First-principles data

Compound & Space group & Functional & Estimated Eem (Ce³⁺, 5d→4f) [eV] \\
\hline
K3GdI6 & P21/c & an estimate of Ce³⁺'s light (r2SCAN+U ΔSCF and a learned potential's force constants, scaled to measurement) & 3.09 \\